Simulation summary

MnNa2Te2 in #72
functional: r²SCAN+rVV10
average volume per atom: 28.7 Å^3/atom

VRu2AlSr2O10 in #5
functional: DFT (r2SCAN)
largest atomic magnetic moment: 0.83 μ_B
μ_0M_s: 0.00 T
lowest energy among non-FM spin configurations, referenced to FM: -160 meV per magnetic atom

Ca2Mg2GeSi in P4mm
functional: DFT (r2SCAN)
formation energy: -0.56 eV per atom

Pt5Pd2Zr in #139
functional: DFT (r2SCAN)
remark: metallic, and in good metals electrons carry most of the heat
electronic contribution to the thermal conductivity at 300 K (Wiedemann–Franz law): 28 W m⁻¹ K⁻¹
K/G: 3.19
compressional wave velocity: 4.34 km/s
transverse wave speed c_T: 2.04 km/s
average sound speed v_avg: 2.29 km/s
T_D: 273 K
minimum phonon thermal conductivity: 0.75 W m⁻¹ K⁻¹

SbAt3 in R-3, sheet, 1 layer
functional: rVV10
cleavage energy: 0.32 J/m²

AgMg4Ba5 in #123
functional: DFT (r2SCAN)
interband ε_2 at 0.5 eV: 40
interband ε_2 at 0.75 eV: 30
interband ε_2 at 1 eV: 17
interband ε_2 at 1.25 eV: 9.0
interband ε_2 at 1.5 eV: 7.2
interband ε_2 at 2 eV: 12

SnCrPdO6 in #102
functional: DFT (r2SCAN)
effective mass of electrons: 10.00 m_e

BiSnCu in #166, at a pressure of 6 GPa
functional: DFT (r2SCAN)
average volume per atom: 22.5 Å^3/atom